Calculated properties

| crystal | symmetry | case | method | remark | result | expt. |
|---|---|---|---|---|---|---|
| NaPd4As3 | Imm2, #44 | - | r2SCAN meta-GGA | - | CIELAB lightness L* 79; a* (CIELAB colour) -2; CIELAB b* 3; CIELAB chroma C* 3 | - |
| MnWO4 | P21/c, #14 | - | r2SCAN+U | - | energy above the hull (EAH) 95 meV/atom; mass per unit volume 7.19 g/cm³ | MnWO4 (huebnerite, P2/c): density = 7.2 g/cm³ (mineral, from specific gravity) |
| R-3m SrSn2As2(0001) on R-3m Bi2Te3(0001) | - | - | r2SCAN+rVV10 | this method failed a lab check: work of separation | ideal work of separation (W_sep) 0.50 J/m^2 | - |
| Sr3Rh7Ga2 | R-3m, #166 | - | r2SCAN meta-GGA | - | ρλ product along the least favorable axis 43.0 ×10⁻¹⁶ Ω m² | - |
| NaCdCrCl6 | P-31c, #163 | - | r2SCAN+U+rVV10 | - | energy above the hull (EAH) 12 meV/atom; mass per unit volume 3.15 g/cm³ | - |
| La3Zn4Si2 | C2/m, #12 | - | r2SCAN meta-GGA | - | 5d-projected local density of states at the Fermi level per eV per lanthanum atom 1.18; 4f-projected local density of states at the Fermi level per eV per lanthanum atom 0.076; 3d-projected local density of states at the Fermi level per eV per zinc atom 0.011; 3p-projected local density of states at the Fermi level per eV per silicon atom 0.17 | - |
| YMgFe2O6 | P1 | - | r2SCAN+U shifted to the HSE06 gap | - | calculated absorption threshold measured from the band-gap energy 0.32 eV; direct optical absorption onset E_onset at 10 μm⁻¹ 1.76 eV; direct optical absorption coefficient α at λ = 589 nm 25 per μm; ideal PCE at 0.5 μm absorber thickness (direct transitions only) 22.7 % | - |
| La3Sc2Ga3O12 garnet | - | - | Boltzmann equation in r2SCAN | - | coherence fraction κC/(κP + κC) at 300 K from r2SCAN BTE calculations 12.36 %; ratio of largest to smallest principal lattice thermal conductivity at 300 K from the phonon Boltzmann equation at the r²SCAN level 1.00; lattice thermal conductivity along the least conductive direction at 300 K (BTE, r2SCAN) 6.62 W m-1 K-1; average phonon broadening relative to mode frequency at 300 K from the BTE with the r2SCAN functional 1.48 %; orientationally averaged κ_lat at 300 K from r2SCAN 6.62 W m-1 K-1 | - |
| SrGa2O4 | P21/c | interstitial Ga, in the growth that favours it most | r2SCAN with HSE06 band edges | further charges may be stable | formation energy ΔEf with the Fermi level at the center of the bandgap -0.23 eV | - |
| K2NaHgF6 | P21/c, #14 | - | r2SCAN meta-GGA | - | energy above the hull (EAH) 0.0 meV/atom; cohesive energy per atom 3.19 eV per atom; mass per unit volume 4.29 g/cm³; formation energy E_f calculated with spin–orbit coupling (SOC) -2.348 eV per atom | - |
| LiGeNbO5 | Pnma, #62 | - | r2SCAN meta-GGA | - | cV(298 K) 0.580 J/g·K | - |
| LiMnBO3 | P-6, #174 | - | r2SCAN + SOC | - | anisotropy constant K -0.22 MJ/m³; magnetocrystalline energy -0.081 meV per magnetic atom | - |